hybrid DFT (HSE06) predicts that Y2TiMnGa2B [Cm] (remark: another spin order may be lower) has a net magnetic moment of 2.98 μB/formula unit.

DFT (r2SCAN) predicts that Fe3Pt [R-3m] has a net magnetic moment of 9.17 μB/formula unit.

DFT (r2SCAN) predicts that HfNbFe3Rh [P63mc] has a net magnetic moment of 0.00 μB/formula unit.

hybrid DFT (HSE06) predicts that Cs3CrF6 [Fm-3m] (remark: another spin order may be lower) has a net magnetic moment of 3.0 μB/formula unit.